Calculated properties

Compound	Symmetry	System	Functional	Result
MnS$_{2}$	R-3m	+2.4% biaxial strain in the (0001) plane	r²SCAN+rVV10	lowest ω$_{opt}$(Γ) (< 0 if imaginary) 255.9 cm⁻¹
Hg6Te5Se	Pm	-	Stillinger-Weber (force field)	energy relative to the composition-weighted average of HgSe and HgTe in their R3m forms 5.748 meV per atom